At the r2SCAN+U level, BiTiWO6 (C2) shows a net magnetic moment of 0.1 μB/atom. At the r2SCAN meta-GGA level, Cd2HfTiO6 (R3) (+1.5% uniaxial strain parallel to [0001]) shows an energy relative to the unstrained cell of 1.227 meV/atom and a uniaxial stress, positive in tension of 2.339 GPa. At the r2SCAN meta-GGA level, Ta3O8 (Pmma) shows a shear modulus of 79.3 GPa, a Young's modulus of 209 GPa, a Poisson ratio of 0.32, a density of 7.54 g/cm³ and a hydrostatic bulk modulus of 189 GPa. At the r2SCAN meta-GGA level, ZrGa2 (P6/mmm) shows a lowest optical phonon at the zone centre (negative if imaginary) of 55.27 cm⁻¹. At the r2SCAN with HSE06 band edges level, the S vacancy (VS) in KPt2S3 (R-3m) (in the growth limit that most favours this defect) shows a formation energy with Fermi level at valence band top (charge +2) of 1.13 eV, a formation energy with Fermi level at valence band top (charge +1) of 1.35 eV, a formation energy with Fermi level at valence band top (charge 0) of 1.87 eV, a formation energy with Fermi level at valence band top (charge -1) of 3.73 eV and a formation energy with Fermi level at valence band top (charge -2) of 5.93 eV. According to r2SCAN meta-GGA, Sc2IrO6 (P4_2/mnm) has an energy above hull of 47 meV/atom, a cohesive energy of 6.00 eV/atom, a density of 5.98 g/cm³ and a formation energy with spin-orbit coupling of -2.425 eV/atom. At the r2SCAN+U level, the (100) surface of TiGeVO6 (P42nm) (ending in 3 O over TiGeV) shows a filled surface states above valence top of 0.78 eV and a tensile surface stress averaged over directions of 1.0 N/m. According to HSE06 hybrid DFT, a F-on-S substitution (FS) in BiCuS2 (Pnma) (Wyckoff 4c, x = 0.38, y = 0.25, z = 0.68) (remark: further charges may be stable) has a transition level above valence band (+1/0) of 1.28 eV and a transition level below conduction band (+1/0) of 0.01 eV. At the r2SCAN+rVV10 level, CsLiI2 (Cmc21) shows a nearest neighbours (Li–I) of 2.72 Å and a nearest neighbours (Cs–I) of 3.86 Å. According to DFT (PBEsol), MgZnAl (Cmcm) has a lowest optical phonon at the zone centre (negative if imaginary) of 88.65 cm⁻¹, an electron-phonon coupling constant λ of 0.525 and an electrons' mean free path at 300 K of 11.04 nm. According to r2SCAN meta-GGA, K3TiO3(NH2) (P-1) has a mean Bader charge (K) of 0.84 e, a mean Bader charge (Ti) of 2.13 e, a mean Bader charge (O) of -1.31 e, a mean Bader charge (N) of -1.42 e and a mean Bader charge (H) of 0.36 e. According to r2SCAN with HSE06 band edges, Li on Mg's site in Mg2InPN4 (Pmn21) (remark: further charges may be stable) has a zero phonon line (electron capture at charge 0) of 2.28 eV, a relaxation energy (electron capture at charge 0) of 0.76 eV, a mean phonon energy (electron capture at charge 0) of 70 meV, a lower bound on the Huang Rhys factor (electron capture at charge 0) of 10.9, a classical barrier to nonradiative capture (electron capture at charge 0) of 0.76 eV and an emission peak if radiative (electron capture at charge 0) of 1.52 eV. According to r2SCAN meta-GGA, CaMg3H4As4 (P2) (remark: doubtful: it relaxed to a cell whose proportions differ from the given one's by over 8%) has a lowest optical phonon at the zone centre (negative if imaginary) of 69.22 cm⁻¹. According to r2SCAN+rVV10, Cs2PbTeSe (P2_1/m) has a nearest neighbours (Pb–Se) of 2.67 Å, a nearest neighbours (Pb–Te) of 3.12 Å and a nearest neighbours (Cs–Se) of 3.50 Å. At the r2SCAN+rVV10 level, CuGeAsSe (Pca2_1) shows a shear modulus of 35 GPa and a Young's modulus of 90 GPa. According to r2SCAN+D3(BJ), Zr3Br2Cl4 (P3m1) has a volume of 23 Å³/atom. According to r2SCAN meta-GGA, CaCu2In2 (C2/m) has an elastic constant (C44) of 37.2 GPa, an elastic constant (C55) of 21.2 GPa, an elastic constant (C66) of 17.9 GPa, an elastic constant (C15) of -3.1 GPa, an elastic constant (C25) of 6.4 GPa and an elastic constant (C35) of -16.9 GPa. At the HSE06 hybrid DFT level, AgFeF5 (C2/c) shows a sizes of the largest moments within atomic spheres (Fe) of 4.07 μB and a sizes of the largest moments within atomic spheres (Ag) of 0.62 μB. According to r2SCAN+rVV10, CsMgGaBr4 (P2_1/m) has an energy above hull of 109 meV/atom, a cohesive energy of 3.10 eV/atom and a density of 3.85 g/cm³. According to r2SCAN+rVV10, Mg2CdSeS2 (Cmc21) has a spontaneous polarisation of 53.3 μC/cm², a switching barrier upper bound of 60.6 meV/atom, a polar well depth upper bound of 60.6 meV/atom, an ideal switching field upper bound of 22.8 MV/cm and a non-polar reference's energy above the crystal of 60.6 meV/atom. At the r2SCAN meta-GGA level, NaMgF3 (Pnma) (at 300 K) shows a lattice thermal conductivity within one 100 nm grain (a) of 3.1 W/(m K), a lattice thermal conductivity within one 100 nm grain (b) of 3.4 W/(m K) and a lattice thermal conductivity within one 100 nm grain (c) of 3.3 W/(m K). According to r2SCAN+rVV10, C16H14N2O10 (P-1) has an electrons per atom (filled shells, N 2p) of 3.1 and a band centre from the valence band top (filled shells, N 2p) of -4.06 eV. At the r2SCAN with HSE06 band edges level, F on Te's site in Y2O2Te (I4/mmm) (in the growth that favours it most) shows a formation energy with Fermi level in mid gap of -0.43 eV. At the HSE06 hybrid DFT level, VGa (Cmcm) ((001) biaxial strain, ε = -1.5%) shows a lowest optical phonon at the zone centre (negative if imaginary) of -71.89 cm⁻¹.